Simulation summary

crystal; symmetry; functional; result
VWRu2; P4/mmm; DFT-r2SCAN; "electric field gradient V_zz at Ru -1.22 ×10²¹ V/m²; Ru-site field-gradient asymmetry parameter 0.00; Ru quadrupolar coupling constant C_Q (absolute value) 13.6 MHz; highest-frequency Ru NQR line 4.08 MHz"
trigonal SnPbTeO6; P-31c; DFT-r2SCAN; "electric field gradient V_zz at O 10.2 ×10²¹ V/m²; O-site field-gradient asymmetry parameter 0.89; O quadrupolar coupling constant C_Q (absolute value) 6.29 MHz; highest-frequency O NQR line 1.69 MHz"